{"formula": "SmNiP", "sg": "P63/mmc", "xc": "r²SCAN", "remark": "4f moments left out", "total magnetic moment per formula unit [μB]": 0.00}
{"formula": "Be₃In₂Te₄", "sg": "I4̄m2", "xc": "r²SCAN", "total spin moment per formula unit [μB]": 0.00}
{"formula": "BaTi2HfO6", "sg": "R32", "xc": "r²SCAN", "remark": "another spin order may be lower", "net magnetic moment [μB/formula unit]": 1.90}
{"formula": "CuIn", "sg": "P6/mmm", "xc": "r²SCAN", "total spin moment per formula unit [μB]": 0.00}